- TiNb2Ru3 [P4/mmm]: DFT-PBEsol volume of the conventional unit cell (Z = 1) 90.02 Å³
- full-Heusler MnFe2Si: MACE-MPA-0 (machine-learned potential) volume of the conventional unit cell (16 atoms) 173.7 Å³, volume per atom 10.85 Å³
- cubic perovskite SrSnO3: PET-OMAD-S+D3(BJ) (machine-learned potential) volume of the conventional unit cell 65.63 Å³, number of formula units Z 1
- ordered FeS0.25Te0.75 [P4mm]: r²SCAN+rVV10 (remark: doubtful) volume of the conventional unit cell 170.5 Å³, number of atoms in the cell 8